Calculated properties

Q: What does r²SCAN give for AuBiO4 (space group I-4)?
A: The volume of the unit cell (Z = 2) is 191.4 Å³.

Q: What does GGA-PBE give for Cd6S3Se2Te (space group No. 157)?
A: The volume of the unit cell is 345.8 Å³ and the number of formula units Z is 1.

Task: estimate the r²SCAN result for MgSiSr (space group No. 62).
Answer: volume of the unit cell 304.7 Å³ and number of atoms in the cell 12

Task: estimate the r²SCAN result for Fe2GeO5 (space group No. 141).
Answer: volume of the unit cell (Z = 4) 384.3 Å³ and volume per atom 12.01 Å³

Q: What does LDA give for Mo2SSeTe6W2 (space group No. 6)?
A: The volume of the unit cell is 277.0 Å³ and the number of formula units Z is 1.

Task: estimate the GGA-PBEsol result for TaNbIr6 (space group Fm-3m).
Answer: volume of the unit cell 468.7 Å³ and number of formula units Z 4

Task: estimate the PET-MAD-S 1.6 (machine-learned potential) result for orthorhombic tridymite (SiO2) (space group C2221).
Answer: volume of the unit cell (24 atoms) 355.7 Å³

Q: What does TM give for B19 PtV (remark: doubtful: the cell isn't fully relaxed)?
A: The volume of the unit cell (4 atoms) is 55.68 Å³.

Task: estimate the HISS result for MnPt4Ta2V (space group No. 65).
Answer: volume of the unit cell (Z = 2) 245.5 Å³ and volume per atom 15.35 Å³

Task: estimate the AM05 result for tetragonal BMn2 (space group No. 140).
Answer: volume of the unit cell (Z = 4) 101.6 Å³

Task: estimate the r²SCAN result for GaInP2 (space group No. 26).
Answer: volume of the unit cell 183.0 Å³, number of formula units Z 2 and volume per atom 22.88 Å³

Q: What does r²SCAN give for ZrAg2 (space group I4/mmm)?
A: The volume of the unit cell (Z = 2) is 113.1 Å³.